Formula, Space group, Case, Functional, Remark, Result
CaYCu2Ge2, "P-3m1, No. 164", -, r²SCAN, "metallic, and in good metals electrons carry most of the heat", Pugh's ductility index (B/G) 1.85; speed of sound (longitudinal) 4.81 km/s; transverse elastic wave velocity vt 2.69 km/s; average sound velocity 3.00 km/s; Debye temperature 329 K; minimum lattice thermal conductivity κ_min 0.77 W/m-K
Ca2Ir2GaSi, P4mm, -, r²SCAN, -, phonon-limited basal-plane resistivity at 300 K 31.57 μΩ·cm; phonon contribution to the c-axis resistivity at 300 K 42.48 μΩ·cm; e-ph coupling constant 0.263; conduction-electron mean free path at 300 K 6.727 nm
Na3Zn2O4, "Pnnm, No. 58", -, HSE06, -, theoretical E_gap 0.00 eV
Ti2Pt9Cu, P4/mmm, -, r²SCAN, -, real part of the relative permittivity at 633 nm 2.9; imaginary part of the dielectric constant at a wavelength of 633 nm 41
half-Heusler MnPtSn, -, -, r²SCAN, -, crystallographic density Dx 10.25 g cm⁻³; energy relative to the most stable decomposition products -17 meV per atom; cohesive energy 4.61 eV/atom; DOS at the Fermi level 0.56 per eV per atom
Heusler DyPd2Sn, -, "Ga_Sn, 1 in 8", PBEsol, "doubtful: the run may have ended in a false, metastable or unconverged electronic or spin state", D(E) averaged from about 0.4 eV below to about 0.4 eV above EF 1.800 states/eV per atom; degree of spin polarisation around EF -72.80 %; net spin magnetisation per cell 38.63 μ_B; maximum local spin moment 4.765 μ_B
Cs2NaIrCl6, "P-3m1, No. 164", -, PET-OMAD-S (machine-learned potential), -, bulk modulus K 8 GPa
ZrWGe, Pnma, -, r²SCAN, -, zirconium electric field gradient (Vzz) 3.43 ×10²¹ V/m²; EFG asymmetry (Zr) 0.42; Zr NQCC (absolute value) 14.6 MHz; max. NQR freq. (Zr) 4.24 MHz; tungsten electric field gradient (Vzz) -19.3 ×10²¹ V/m²; EFG asymmetry (W) 0.37
LaCr2Si2C, "P4/mmm, No. 123", -, r²SCAN, -, bulk modulus K 142 GPa
Y3Lu3WO12, R3, -, WC, doubtful: it includes the strain energy of another functional's geometry, mixing energy relative to Y6WO12 and Lu6WO12 in the R-3 structure 1.593 meV per atom
YAu2Si2, "I4/mmm, No. 139", on the lattice of YCu2Si2, HSE06, -, theoretical E_gap 0.00 eV
ordered Ga0.5Al0.5CrO3, "R3, No. 146", -, r2SCAN+U, -, elastic constant C11 418 GPa; elastic constant C12 170 GPa; elastic constant C13 148 GPa; elastic constant C33 379 GPa; elastic constant C44 127 GPa; elastic constant C14 7.3 GPa